Computed values

crystal  symmetry  method  relative coherence contribution to the lattice thermal conductivity at 300 K (r2SCAN) [%]  mean phonon Γ/ω (r2SCAN, 300 K) [%]  κL along the highest-κ direction at 300 K (r2SCAN, BTE) [W/m-K]  thermal-conductivity-weighted median phonon mean free path at 300 K from r2SCAN BTE calculations [nm]  isotope-pure κph at T = 300 K, averaged over directions (BTE, r2SCAN) [W/m-K]  four-phonon contribution to the total scattering rate of heat-carrying phonons at 300 K (BTE, r2SCAN) [%]
La2(CN2)NCl  Cmmm, #65  r2SCAN  5  2.0  6.07  15.1  3.74  15
double perovskite Sr2InTaO6  -  r2SCAN  13  2.8  4.20  26.4  4.05  9